{"formula": "film of In (001) on K2Se (111)", "xc": "r2SCAN+rVV10", "shortest distance across [Å]": 2.91, "interface dipole [eV]": 2.59}
{"formula": "I4/mmm WSi2(001) on C2/m NbAs2(001), fit 2", "xc": "r2SCAN+rVV10", "shortest distance across [Å]": 2.45, "contact potential [eV]": 0.613}
{"formula": "film of Dy (0001) on GdScO3 (110)", "xc": "r2SCAN+rVV10", "shortest distance across [Å]": 2.16, "interface dipole [eV]": 0.49}
{"formula": "film of Co2AlSi2 (11-20) on SiO2 (001) (P41212)", "xc": "r2SCAN+rVV10", "shortest distance across [Å]": 1.73}
{"formula": "P63/mcm Zr5Al3C(10-10) on P21/c Pb2O3(10-1)", "xc": "r2SCAN+rVV10", "shortest distance across [Å]": 1.78, "interface dipole [eV]": 0.08}
{"formula": "film of Ir (100) on GaSb (100)", "xc": "r2SCAN+rVV10", "shortest distance across [Å]": 2.49, "interface dipole [eV]": 0.718}
{"formula": "film of TiW (100) [bcc (100)] on tetragonal PbTiO3 (100)", "xc": "r2SCAN+rVV10", "shortest distance across [Å]": 2.00, "interface dipole [eV]": 0.30}
{"formula": "Fd-3m YRh2(111) on Fm-3m Mg2Si(111)", "xc": "r2SCAN+rVV10", "shortest distance across [Å]": 2.43, "interface dipole [eV]": 0.41}
{"formula": "film of TiAlN2 (001) [rock salt (100)] on ZnSe (110)", "xc": "r2SCAN+rVV10", "shortest distance across [Å]": 2.63, "interface dipole [eV]": -2.25}
{"formula": "film of CaMnO3 (010) on NdAlO3 (01-12)", "xc": "r2SCAN+rVV10", "shortest distance across [Å]": 1.75}
{"formula": "film of In (101) on CoAsS (010)", "xc": "r2SCAN+rVV10", "shortest distance across [Å]": 2.59, "interface dipole [eV]": -1.26}
{"formula": "film of VIr3 (100) on cubic CdS (100)", "xc": "r2SCAN+rVV10", "shortest distance across [Å]": 2.34, "interface dipole [eV]": -1.14}
{"formula": "film of AlB2-type YSi2 (10-10) on TaN (11-20) (P-62m)", "xc": "r2SCAN+rVV10", "shortest distance across [Å]": 1.79}
{"formula": "film of NbRh3 (110) on monoclinic Al2O3 (100)", "xc": "r2SCAN+rVV10", "shortest distance across [Å]": 2.21, "interface dipole [eV]": 0.51}
{"formula": "film of YRh2 (100) on cubic ZnS (100), coincidence cell 2", "xc": "r2SCAN+rVV10", "shortest distance across [Å]": 2.40, "interface dipole [eV]": -2.99}
{"formula": "film of SiO2 (110) (I-42d) on CuInS2 (101)", "xc": "r2SCAN+rVV10", "shortest distance across [Å]": 2.01}
{"formula": "Pm-3m Ti3AlC(100) on P63/mmc MoTe2(0001)", "xc": "r2SCAN+rVV10", "shortest distance across [Å]": 2.81, "interface dipole [eV]": -0.63}
{"formula": "film of TiSi (210) on Ni3Sn4 (100)", "xc": "r2SCAN+rVV10", "shortest distance across [Å]": 2.15}
{"formula": "R32 Ni3Se2(10-11) on Fm-3m BaS(100)", "xc": "r2SCAN+rVV10", "shortest distance across [Å]": 2.15, "interface dipole [eV]": 1.35}
{"formula": "film of YbIn (100) on SrWO4 (001)", "xc": "r2SCAN+rVV10", "shortest distance across [Å]": 2.25, "interface dipole [eV]": 0.15}
{"formula": "I41md TaAs(001) on P-421c Pd4S(001)", "xc": "r2SCAN+rVV10", "shortest distance across [Å]": 2.48, "contact potential [eV]": -0.398}
{"formula": "film of ScAl3 (100) on Mg2NF (100), coincidence cell 3", "xc": "r2SCAN+rVV10", "shortest distance across [Å]": 1.96, "interface dipole [eV]": 2.31}
{"formula": "film of ZrH2 (101) on Sr3Ti2O7 (001)", "xc": "r2SCAN+rVV10", "shortest distance across [Å]": 2.05, "interface dipole [eV]": 2.46}
{"formula": "film of NbP (001) on Nb4N5 (001)", "xc": "r2SCAN+rVV10", "shortest distance across [Å]": 2.24}
{"formula": "Ia-3d Y3Al5O12(110) on F-43m CdSe(110)", "xc": "r2SCAN+rVV10", "shortest distance across [Å]": 2.15}
{"formula": "film of trigonal GeO2 (01-11) on In2O3 (100), coincidence cell 2", "xc": "r2SCAN+rVV10", "shortest distance across [Å]": 1.70}
{"formula": "film of trigonal GeO2 (10-10) on AlPO4 (10-10)", "xc": "r2SCAN+rVV10", "shortest distance across [Å]": 1.70}
{"formula": "film of Ag (111) on ZnGeP2 (110)", "xc": "r2SCAN+rVV10", "shortest distance across [Å]": 2.45, "interface dipole [eV]": -0.57}
{"formula": "film of ThNi2 (0001) on CaO (100)", "xc": "r2SCAN+rVV10", "shortest distance across [Å]": 1.90, "interface dipole [eV]": 2.52}
{"formula": "film of NbP (001) on Cu2ZnSnS4 (001)", "xc": "r2SCAN+rVV10", "shortest distance across [Å]": 2.40}
{"formula": "film of LaPd3 (100) on SrS (100)", "xc": "r2SCAN+rVV10", "shortest distance across [Å]": 2.96, "interface dipole [eV]": 0.488}
{"formula": "film of AlPO4 (0001) on Si (111)", "xc": "r2SCAN+rVV10", "shortest distance across [Å]": 1.75}